Computed values

N on Se's site in Ba2OSe in Pmn21 was studied in HSE06 hybrid DFT, where its (+/0) donor level above the valence band equals 0.70 eV, its (+/0) donor level below the conduction band equals 2.20 eV, its (0/-) acceptor level above the valence band equals 1.58 eV and its (0/-) acceptor level below the conduction band equals 1.32 eV.
Within r2SCAN meta-GGA, Sc3Ni8In in R3m is found to have an electric field gradient V_zz at In of 1.33 ×10²¹ V/m², a quadrupole asymmetry parameter for indium of 0.00, an In quadrupolar coupling magnitude of 24.8 MHz and a position of the highest-frequency peak in the indium NQR spectrum of 4.13 MHz.
RaPbTeO6 in P312 was studied in HSE12s, where its calculated band-gap energy equals 3.5 eV.
Within r2SCAN meta-GGA, Np2H4S in R-3m is found to have a 3p-projected electron count per S site in the occupied bands of 4.4 and an occupied S 3p band centre relative to the VBM of -3.92 eV.
C17H16N2O5 in Cc was studied in r2SCAN+SOC, where its VB spin splitting equals 0.00 meV and its spin splitting of the conduction band equals 0.00 meV.
Within r2SCAN with HSE06's shift, amorphous InMgOx (In:Mg = 72:28) (remark: a learned potential made the glass) is found to have a n (λ = 633 nm) of 2.050.
Within r2SCAN+rVV10, a TiB(001) (Pnma)/SrCuAs(10-10) (P6_3/mmc) stack is found to have a minimum interfacial distance of 2.12 Å and a potential step due to the interface dipole of 0.26 eV.
SrNi2IrGa4 in R-3m was studied in r2SCAN meta-GGA, where its interband ε_2 at 3 eV equals 7.5 and its interband ε_2 at 5 eV equals 7.7.